Calculated properties

1. Rb3Pb2PuS6 in C2/m: r2SCAN+rVV10 E_hull 3 meV/atom, cohesive energy of the solid 3.82 eV atom⁻¹, mass density 5.33 g/cm³, formation energy per atom including spin-orbit coupling -1.228 eV atom⁻¹
2. FrCaP in P4/nmm: r2SCAN+rVV10 E_hull 0.0 meV/atom, mass density 4.64 g/cm³, formation energy per atom including spin-orbit coupling -0.975 eV atom⁻¹
3. Ca2Hf7O16 in R-3: r²SCAN E_hull 3 meV/atom, cohesive energy of the solid 7.51 eV atom⁻¹, mass density 8.64 g/cm³, formation energy per atom including spin-orbit coupling -3.735 eV atom⁻¹; vs experiment: density = 8.346 g/cm³ (powder)
4. Cs2CuPu3O12 in P-1: r2SCAN+U E_hull 71 meV/atom, mass density 6.67 g/cm³
5. SrCoCmO4 in I4mm: r2SCAN+U (remark: One compound that might be among its lowest competing phases, Co3Cm4O10 (structure by analogy, space group P2_1/c, with 68 atoms in its primitive cell), went uncalculated, so the energy above the hull may be too low) E_hull 0.0 meV/atom
6. Cs6OS2 in P21/c: r2SCAN+rVV10 E_hull 6 meV/atom, cohesive energy of the solid 2.76 eV atom⁻¹, mass density 4.47 g/cm³
7. KNaS2O7 in P-1: r²SCAN E_hull 0.0 meV/atom, cohesive energy of the solid 4.30 eV atom⁻¹, mass density 2.59 g/cm³
8. Ba11Os4O24 in I41/a: r²SCAN E_hull 0.0 meV/atom, cohesive energy of the solid 5.52 eV atom⁻¹, mass density 7.02 g/cm³, formation energy per atom including spin-orbit coupling -2.369 eV atom⁻¹
9. CsPbTbCl6 in P312: r2SCAN+rVV10 (remark: 4f levels left out) E_hull 62 meV/atom, mass density 3.59 g/cm³, formation energy per atom including spin-orbit coupling -2.169 eV atom⁻¹
10. Sb2S3 in P-1: r2SCAN+rVV10 E_hull 39 meV/atom, cohesive energy of the solid 3.24 eV atom⁻¹, mass density 4.03 g/cm³, formation energy per atom including spin-orbit coupling -0.272 eV atom⁻¹; vs experiment: Sb2S3 (Pnma): cohesive energy = 3.12 eV per atom (heats of formation), formation enthalpy = -157.7 kJ/mol (298 K); Sb2S3 (stibnite, Pnma): density = 4.56 g/cm³
11. SrGaOsO5 in C2/c: r²SCAN E_hull 0.0 meV/atom, cohesive energy of the solid 5.40 eV atom⁻¹, mass density 6.79 g/cm³, formation energy per atom including spin-orbit coupling -2.035 eV atom⁻¹
12. RbLaTe2O8 in C2/c: r²SCAN E_hull 0.0 meV/atom, cohesive energy of the solid 4.52 eV atom⁻¹, mass density 5.85 g/cm³, formation energy per atom including spin-orbit coupling -1.842 eV atom⁻¹
13. La2YNpO8 in P2/m: r²SCAN E_hull 76 meV/atom, cohesive energy of the solid 6.65 eV atom⁻¹, mass density 7.25 g/cm³, formation energy per atom including spin-orbit coupling -3.424 eV atom⁻¹
14. CsTlAgBr6 in C2: r2SCAN+rVV10 E_hull 80 meV/atom, cohesive energy of the solid 2.48 eV atom⁻¹, mass density 4.45 g/cm³, formation energy per atom including spin-orbit coupling -0.780 eV atom⁻¹
15. AcB2O4I in P-1: r²SCAN E_hull 0.0 meV/atom, cohesive energy of the solid 6.37 eV atom⁻¹, mass density 5.64 g/cm³, formation energy per atom including spin-orbit coupling -2.803 eV atom⁻¹
16. C14H8Cl5O3PS in P-1: r2SCAN+rVV10 E_hull 263 meV/atom, cohesive energy of the solid 4.90 eV atom⁻¹, mass density 1.77 g/cm³
17. MgZnSeS in R3m: r²SCAN E_hull 26 meV/atom, cohesive energy of the solid 3.40 eV atom⁻¹, mass density 3.66 g/cm³
18. Ti2ON2 in P1: r²SCAN E_hull 61 meV/atom, cohesive energy of the solid 6.49 eV atom⁻¹, mass density 4.43 g/cm³
19. TlCrWO6 in P312: r2SCAN+U E_hull 31 meV/atom, mass density 8.29 g/cm³
20. Cu3PSe4 in I-42m: r²SCAN E_hull 0.0 meV/atom, cohesive energy of the solid 3.35 eV atom⁻¹, mass density 5.46 g/cm³
21. Cs2Na2CeSe4 in C2/m: r2SCAN+rVV10 E_hull 32 meV/atom, cohesive energy of the solid 3.66 eV atom⁻¹, mass density 4.42 g/cm³
22. C9H14N4NiS4 in P-1: r2SCAN+rVV10 E_hull 224 meV/atom, cohesive energy of the solid 4.37 eV atom⁻¹, mass density 1.82 g/cm³
23. Li4CoFeO6 in P1: r2SCAN+U E_hull 17 meV/atom, mass density 3.99 g/cm³
24. TlCoZrS3 in P21/m: r²SCAN E_hull 0.0 meV/atom, cohesive energy of the solid 4.70 eV atom⁻¹, mass density 5.52 g/cm³, formation energy per atom including spin-orbit coupling -1.110 eV atom⁻¹
25. TlGaUCl6 in P-31c: r2SCAN+U E_hull 122 meV/atom, mass density 3.89 g/cm³
26. Rb2NbCl4F2 in C2/m: r2SCAN+rVV10 E_hull 0.0 meV/atom, cohesive energy of the solid 4.18 eV atom⁻¹, mass density 3.24 g/cm³
27. LiMgGaF6 in P42nm: r²SCAN E_hull 0.0 meV/atom, cohesive energy of the solid 4.57 eV atom⁻¹, mass density 3.78 g/cm³
28. RbK2AmV2O8 in P-3m1: r²SCAN E_hull 11 meV/atom, cohesive energy of the solid 5.30 eV atom⁻¹, mass density 4.37 g/cm³, formation energy per atom including spin-orbit coupling -2.684 eV atom⁻¹
29. Tl2CuZnF6 in I4/mmm: r2SCAN+U E_hull 5 meV/atom, mass density 7.60 g/cm³, formation energy per atom including spin-orbit coupling -2.104 eV atom⁻¹
30. LiCd2InSe4 in Cm: r2SCAN+rVV10 E_hull 17 meV/atom, cohesive energy of the solid 3.08 eV atom⁻¹, mass density 5.07 g/cm³
31. MgHf(SO4)3 in R3c: r²SCAN E_hull 0.0 meV/atom, cohesive energy of the solid 5.11 eV atom⁻¹, mass density 3.31 g/cm³, formation energy per atom including spin-orbit coupling -2.107 eV atom⁻¹
32. α-gadolinium pyrosilicate: r²SCAN E_hull 0.0 meV/atom, cohesive energy of the solid 6.83 eV atom⁻¹, mass density 5.91 g/cm³; vs experiment: density = 5.99 g/cm³ (type B (triclinic), powder, X-ray density)